Simulation summary

Compound; Symmetry; System; Method; Result
RuIrPtCu; #156; -; PET-MAD-S 1.6 (machine-learned potential); lowest zone-center optical phonon frequency (negative if imaginary) 57.30 1/cm
TaNbN2; #44; neutral Ta-site vacancy, supercell of 32 atoms; PBE; "avg. 1NN radial relaxation around the defect (+ outward, − inward) 0.119 Å; maximum host-atom displacement Δr_max 0.144 Å"
TiFeBC; #63; -; HSE06; calculated VBM–CBM gap 0.00 eV
Y2In; #194; -; r2SCAN; "D_calc 5.70 g/cm^3; energy relative to competing phases -2 meV/atom; cohesive energy (E_coh) 4.04 eV per atom"